Computed values

1. tetragonal Ti2CO [P4/mmm, #123]: r2SCAN cell volume V 39.58 Å³, number of formula units Z 1
2. hexagonal lanthanum aluminum germanide [P-6m2, #187]: PET-OMat-S (machine-learned potential) conventional cell volume 71.02 Å³, number of formula units Z 1
3. Hf5Co4Zn [P4/mmm]: r2SCAN (remark: doubtful) volume of the unit cell (10 atoms) 162.7 Å³
4. cubic TiTcCoGe [F-43m, #216]: r2SCAN volume of the conventional unit cell (16 atoms) 209.9 Å³, volume per atom 13.12 Å³
5. Cd5ZnS5Se [P2]: PET-OMAD-S (machine-learned potential) cell volume V 290.9 Å³, number of formula units Z 1
6. monoclinic C8H18Si2 [P2_1/c, #14]: r2SCAN+rVV10 volume of the unit cell 552.7 Å³, number of atoms in the cell 56
7. trigonal Pd2In3 [P-3m1, #164]: r2SCAN+rVV10 volume of the unit cell (Z = 1) 98.35 Å³
8. Sn3Se4 [C2/m]: PBEsol conventional cell volume 382.3 Å³, number of formula units Z 2, volume per atom 27.31 Å³